r2SCAN + SOC gives conduction-band electrons in calcium magnesium oxide (Pnma) a peak relaxation-time-normalized power factor at 300 K with S at least 100 μV K⁻¹ in absolute value of 2.8 ×10¹⁰ W/(m K² s) and a peak relaxation-time-normalized power factor at 600 K with S at least 100 μV K⁻¹ in absolute value of 11 ×10¹⁰ W/(m K² s).

HSE06 + SOC predicts that hole carriers in AgSe$_{3}$SrY (Cmcm) has a (PF/τ)_max (300 K) of 5.1 ×10¹⁰ W/(m K² s), a (PF/τ)_max (600 K) of 15 ×10¹⁰ W/(m K² s) and a (PF/τ)_max (900 K) of 26 ×10¹⁰ W/(m K² s).